We ran r2SCAN meta-GGA on Li4ScOsO6 (C2, #5) and found that its formation energy is -2.28 eV per atom.
We ran RPA@r2SCAN on Rh2AuZn3 (Cmmm, #65) and found that its formation energy is -0.43 eV per atom.
When rock-salt SmTe (Fm-3m) (4f electrons in the valence) is calculated with DFT-LDA, the formation energy is -1.69 eV per atom.
We ran r2SCAN meta-GGA on La4Ir3Pd (Pmm2, #25) and found that its formation energy is -0.79 eV per atom.
We ran r2SCAN meta-GGA on HoCoSi (Pnma, #62) and found that its formation energy is -0.70 eV per atom.
We ran r2SCAN meta-GGA on CaTiSe2 (Pmmn) and found that its formation energy is -1.73 eV per atom.
We ran optB88-vdW on Cu8Sn (I4/mmm) (remark: doubtful: it includes the strain energy of another functional's geometry) and found that its formation energy is 0.05 eV per atom.
When La13Sc3 (Amm2) is calculated with r2SCAN meta-GGA, the formation energy is 0.05 eV per atom.
We ran r2SCANh on Mg16Zn7BeSe16S8 (Pm) and found that its formation energy is -1.35 eV per atom.
We ran r2SCAN+rVV10 on Sr4AsTe2Br (I4/mmm) and found that its formation energy is -1.93 eV per atom.
We ran HSE06 hybrid DFT on Cs2TlGaCl6 (Fm-3m, #225) (remark: doubtful: it includes the strain energy of another functional's geometry) and found that its formation energy is -1.57 eV per atom.
When HfTiMn3Ge4 (Fmm2, #42) is calculated with MACE-MPA-0 (machine-learned potential), the formation energy is -0.32 eV per atom.
We ran r2SCAN meta-GGA on VRh2Cu (Fm-3m, #225) and found that its formation energy is -0.33 eV per atom.
We ran r2SCAN meta-GGA on CaRh2Si2 (I4/mmm) and found that its formation energy is -1.05 eV per atom.
When Pd2InMg (Fm-3m) is calculated with HSE06 hybrid DFT (remark: doubtful: it includes the strain energy of another functional's geometry), the formation energy is -0.85 eV per atom.
We ran optPBE-vdW on Sn3Zn2Te5 (R-3m) (remark: doubtful: it includes the strain energy of another functional's geometry) and found that its formation energy is -0.24 eV per atom.
We ran r2SCAN meta-GGA on ZrAuIn2 (P4/mmm, #123) and found that its formation energy is -0.45 eV per atom.
We ran HSE06 hybrid DFT on K2ThTe3 (C2/m) and found that its formation energy is -1.43 eV per atom.
When C4H8AgNO2S (P212121, #19) is calculated with r2SCAN+rVV10, the formation energy is -0.34 eV per atom.
We ran rVV10 on xenotime YPO4 (I41/amd) and found that its formation energy is -3.16 eV per atom.
We ran r2SCAN meta-GGA on FeCuSb6 (C2/m, #12) and found that its formation energy is 0.06 eV per atom.
We ran DFT-LDA on Bi5Se8 (F-43m, #216) and found that its formation energy is -0.17 eV per atom.
We ran r2SCAN+U on Fe3SiO6F (P1, #1) and found that its formation energy is -2.06 eV per atom.
When AgAlTe2 (I-42d) is calculated with r2SCAN+D3, the formation energy is -0.40 eV per atom.